YLuNb2O8 (space group Cm, #8) by r2SCAN+D3(BJ)-ATM => formation energy -3.36 eV/atom
In2BP3O12 (space group P63/m) by revTPSS => formation energy -2.11 eV/atom
BaSrMg2O8 (space group C2, #5), superlattice period 1 + 1 by PBEsol => formation energy -1.74 eV/atom
ZrRh3Si2 (space group C2/m, #12) by r2SCAN => formation energy -0.97 eV/atom
Ag3PS4 (space group P-43m) by r2SCAN-L => formation energy -0.21 eV/atom
MgHgZn3S5 (space group Imm2, #44) by PET-MAD-S 1.6 (machine-learned potential) => formation energy -0.98 eV/atom
Cd2Hg2SeS2Te (space group Pm, #6) by PBEsol => formation energy -0.36 eV/atom
V2NbMoC3 (space group R3m, #160) by SG4 => formation energy -0.38 eV/atom
Pt9Ga2Sb (space group P4/mmm) by r2SCAN => formation energy -0.38 eV/atom
Ca2In3Cu2 (space group C2/m) by PET-OMat-S (machine-learned potential) => formation energy -0.28 eV/atom
Ba4HfSnO8 (space group Cmmm, #65) by r2SCAN => formation energy -3.09 eV/atom
RbCu2VS4 (space group Ama2, #40) by vdW-DF2 => formation energy -0.95 eV/atom
Cd3Sn2PbAs3Sb3 (space group Cm, #8) by rev-vdW-DF2 (remark: doubtful: it includes the strain energy of another functional's geometry) => formation energy 0.02 eV/atom
ScPtAu2 (space group I-4m2, #119) by r2SCAN => formation energy -0.80 eV/atom
BaCaZn2Ge2 (space group P-3m1), no spin by r2SCAN => formation energy -0.61 eV/atom
AgTa4Se6S2 (space group C2/m, #12) by r2SCAN+rVV10 => formation energy -0.91 eV/atom
Na2CuAuF8 (space group P-1, #2) by r2SCAN => formation energy -2.00 eV/atom
NbMo3 (space group P4/mmm, #123) by MACE-MPA-0 (machine-learned potential) => formation energy -0.08 eV/atom
ZrNbTiN3 (space group P-3m1, #164) by r2SCAN+rVV10 => formation energy -1.71 eV/atom
Mg9Sn5 (space group R-3) by r2SCAN => formation energy -0.21 eV/atom
Ag2ZnSiTe4 (space group I-4, #82) by r2SCAN => formation energy -0.23 eV/atom
RbSr2IO6 (space group P2_1/c, #14) by r2SCAN => formation energy -1.90 eV/atom
Rh5AgIn4 (space group P4/mmm, #123) by r2SCAN => formation energy -0.37 eV/atom
Ca4AsSbO (space group I4mm) by MACE-MPA-0 (machine-learned potential) => formation energy -1.72 eV/atom
Pd3Ag5 (space group Cmmm, #65) by r2SCAN => formation energy -0.07 eV/atom
α-Ga2O3 (space group R-3c, #167), without spin polarization by r2SCAN => formation energy -2.07 eV/atom; vs measured: Ga2O3 (C2/m): formation enthalpy -1080 kJ/mol (298 K)
BaCrF7 (space group P2_1/c, #14) by r2SCAN => formation energy -3.05 eV/atom
Bi2Sb2TeSe5 (space group Pm, #6) by r2SCAN+rVV10 => formation energy -0.33 eV/atom
Na2PaPuS4 (space group P2/m, #10) by r2SCAN => formation energy -1.83 eV/atom
MnPS3 (space group P-31m) by r2SCAN+rVV10 => formation energy -0.67 eV/atom
MgCoP2O7 (space group C2) by r2SCAN+U => formation energy -2.50 eV/atom
Zr3SeS2H3Cl3 (space group Cm, #8) by HSE06+D3(BJ) => formation energy -1.55 eV/atom